Simulation summary

Q: What does HSE give for GdYb2VO6 [C2/m, #12]?
A: The sizes of the largest moments within atomic spheres (Gd) is 6.84 μB, the sizes of the largest moments within atomic spheres (V) is 1.43 μB and the sizes of the largest moments within atomic spheres (Yb) is 0.94 μB.

Task: estimate the r²SCAN+rVV10 result for bcc Na(110) on top of rhombohedral Bi2Se3(0001).
Answer: shortest distance across 2.81 Å and interface dipole -1.49 eV

Task: estimate the r²SCAN result for HgIr(PO4)2 [C2/m, #12].
Answer: spin polarisation of current -100 %

Task: estimate the r²SCAN+rVV10 with HSE06 band edges result for the point defect Vac_Ag in AgBi2Se3Cl [P21/m, #11] (remark: further charges may be stable).
Answer: transition level above valence band (+1/-1) 0.09 eV and transition level below conduction band (+1/-1) 1.01 eV

Task: estimate the HISS result for Ru5Ni3 [Im-3m, #229].
Answer: calculated band gap 0.00 eV

Task: estimate the HSE result for Cs2SrH4 [I4/mmm, #139].
Answer: volume 26.4 Å³ per atom

Q: What does r²SCAN give for La4O5 [I4/m]?
A: The density is 6.37 g/cm³, the energy above competing phases is 210 meV/atom, the cohesive energy is 6.53 eV/atom and the states at Fermi level is 0.38 per eV per atom.

Q: What does r²SCAN with HSE06 band edges give for the point defect Fe_V in barium orthovanadate [R-3m, #166] (growth conditions most conducive to defect formation) (remark: further charges may be stable)?
A: The formation energy with Fermi level at valence band top (charge +1) is -1.78 eV, the formation energy with Fermi level at valence band top (charge 0) is 0.46 eV, the formation energy with Fermi level at valence band top (charge -1) is 3.36 eV and the formation energy with Fermi level at valence band top (charge -2) is 7.03 eV.

Q: What does r²SCAN shifted to the HSE06 gap give for strontium yttrium oxide [Cmcm, #63]?
A: The onset of direct absorption at 1 per μm is 5.08 eV, the calculated onset above band gap is 0.38 eV, the onset of direct absorption at 10 per μm is 5.99 eV, the direct absorption at 589 nm is 0.00 per μm and the efficiency of an ideal solar cell 0.5 μm thick by direct absorption is 0.0 %.

Task: estimate the GGA-PBEsol result for ScInGa2N4 [R-3m, #166] ((0001) plane strained biaxially by +2.4%, remaining dimensions unchanged).
Answer: mean distance to the nearest neighbour 2.212 Å, shortest distance from Sc to its first shell of neighbours 2.236 Å and longest distance from Sc to its first shell of neighbours 2.236 Å

Q: What does r²SCAN+rVV10 give for Li2ZrBr6 [P-31m, #162]?
A: The field gradient Vzz (Li) is -0.006 ×10²¹ V/m², the field gradient's asymmetry (Li) is 0.00, the quadrupole coupling size (Li) is 0.0059 MHz, the highest NQR line (Li) is 0.0029 MHz, the field gradient Vzz (Zr) is 0.176 ×10²¹ V/m² and the field gradient's asymmetry (Zr) is 0.00.

Task: estimate the r²SCAN result for Zr3PdPt2Al3 [P-62m].
Answer: shear modulus 71.5 GPa, Young's modulus 187 GPa, Poisson ratio 0.31, density 8.86 g/cm³, hydrostatic bulk modulus 160 GPa and universal anisotropy index 0.70

Task: estimate the r²SCAN result for MgCuSn [P63mc, #186].
Answer: states at the Fermi level 0.45 per eV per atom

Q: What does r²SCAN+rVV10 give for Sr5Te4Se [I4/mmm, #139] (at a temperature of 300 K)?
A: The median free path (heat carriers) is 30 nm, the median speed (heat carriers) is 1.8 km/s and the median lifetime (heat carriers) is 15 ps.

Task: estimate the HSE06 with spin–orbit coupling result for electrons as charge carriers in tetragonal copper(I) sulfide.
Answer: Seebeck coefficient at 600 K (doping 1e+18 per cm³) -445 μV/K, Seebeck coefficient at 600 K (doping 1e+19 per cm³) -257 μV/K, Seebeck coefficient at 600 K (doping 1e+20 per cm³) -122 μV/K and Seebeck coefficient at 600 K (doping 1e+21 per cm³) -74 μV/K

Q: What does HSE give for the point defect Ba_La (site 2 of 2) in La2W2O9 [P-1, #2] (1 of 4 replaced)?
A: The lattice constant a is 7.205 Å, the lattice constant b is 7.371 Å, the lattice constant c is 7.399 Å, the mean distance from the doped site to its 9 nearest neighbours is 2.727 Å and the change in volume per atom is 3.592 %.

Q: What does r²SCAN give for In5Ga4Bi2 [C2/m, #12]?
A: The nearest neighbours (Ga–Ga) is 2.54 Å, the nearest neighbours (In–Ga) is 2.77 Å, the nearest neighbours (Ga–Bi) is 3.01 Å and the nearest neighbours (In–In) is 3.09 Å.

Q: What does PBEsol+D3(BJ) give for MgPb2I6 [C2/m, #12] (remark: doubtful: it includes the strain energy of another functional's geometry)?
A: The formation energy is -1.11 eV per atom.

Task: estimate the BEEF-vdW result for Sn2Pb2SSeTe2 [R3m, #160].
Answer: calculated smallest direct gap 0.157 eV

Task: estimate the r²SCAN with HSE06 band edges result for Fe on Nb's site in CuNb3O8 [P21/c] (site 4e at 0.25 0.75 0.42) (remark: further charges may be stable).
Answer: transition level above valence band (-2/-3) 1.35 eV and transition level below conduction band (-2/-3) 0.43 eV

Task: estimate the r²SCAN result for La2Cu3Au [Fmmm, #69].
Answer: states at the Fermi level 0.58 per eV per atom

Q: What does BEEF-vdW give for stannite Cu2HgSnTe4?
A: The formation energy is -0.12 eV per atom.

Q: What does HSE give for KSrVSe4 [P21/m, #11]?
A: The calculated least direct gap is 1.85 eV and the calculated band gap with spin-orbit coupling is 1.80 eV.

Task: estimate the r²SCAN with spin–orbit coupling result for LiCaNb2O6F [I-4m2, #119].
Answer: valence spin splitting 0.00 meV and conduction spin splitting 0.00 meV